First-principles data

Q: What does r2SCAN give for Ti<sub>2</sub>MnCoPt<sub>2</sub>Ga<sub>2</sub> (P-4m2)?
A: The mean Bader basin volume (Ti) is 9.6 Å³, the mean Bader basin volume (Mn) is 12.7 Å³, the mean Bader basin volume (Co) is 13.3 Å³, the mean Bader basin volume (Pt) is 21.8 Å³ and the mean Bader basin volume (Ga) is 13.0 Å³.